Simulation summary

## calcium pyrotantalate (Ca2Ta2O7) in #36, (010) facet, outermost layer CaO, subsurface O, from the bulk band edges
HSE results
surface ionization potential (IP): 7.6 eV

## (010)-oriented Ti2PbO5 surface in #59, outermost layer O, subsurface Ti, O and PbO, from the bulk band edges
r²SCAN results
surface ionization potential (IP): 6.2 eV

## ZnSnTe2, point defect v_Te^{×} (next to 3 Sn) in a sheet, 36-atom cell
GGA-PBEsol results
remark: doubtful
ionization potential (IP): 5.3 eV

## (11-20)-oriented ZnCsAs surface in #187, 8.4 Å film
GGA-PBEsol results
surface ionization potential (IP): 3.4 eV

## (20-1)-oriented In2Cu2SeS3 surface in #5, outermost layer S, subsurface In, from the bulk band edges
HSE results
surface ionization potential (IP): 5.9 eV

## (100)-oriented BaVP2O8 surface in #12, outermost layer O, subsurface O, from the bulk band edges
r²SCAN+U results
surface ionization potential (IP): 7.6 eV

## (001)-oriented MgSr2Ge2O7 melilite surface, outermost layer 2 Sr, subsurface 2 O, from the bulk band edges
HSE results
surface ionization potential (IP): 4.6 eV

## CaGeO3 perovskite in Pnma, (001) surface, 7.9 Å film
GGA-PBEsol results
surface ionization potential (IP): 6.1 eV

## (110)-oriented alpha-dimagnesium tricarbide surface, outermost layer Mg, subsurface C, from the bulk band edges
r²SCAN results
surface ionization potential (IP): 3.4 eV

## (110)-oriented scheelite hafnium germanate surface, outermost layer O, subsurface O and HfGe, from the bulk band edges
HSE results
surface ionization potential (IP): 8.7 eV

## (211)-oriented Cu2LuO4 surface in #88, outermost layer LuO2, subsurface Cu3O2, from the bulk band edges
r²SCAN results
surface ionization potential (IP): 5.2 eV

## (01-12)-oriented huntite-type yttrium gallium borate surface, outermost layer O, subsurface YBO (out of YGaB2O2) and O, from the bulk band edges
HSE results
surface ionization potential (IP): 8.3 eV